Calculated properties

Q: What does r²SCAN give for Gd2W3O12 (Pbcn)?
A: The unit cell volume (Z = 4) is 1485 Å³ and the volume per atom is 21.84 Å³.

Q: What does r²SCAN give for Cu2ZnIn (P4/mmm)?
A: The unit cell volume is 57.92 Å³ and the number of atoms in the cell is 4.

Q: What does HSEsol give for monoclinic MgGa2Te2Se2 (#5)?
A: The unit cell volume is 394.0 Å³ and the number of formula units Z is 2.

Task: estimate the r²SCAN result for PrLuO3 perovskite.
Answer: unit cell volume (20 atoms) 288.6 Å³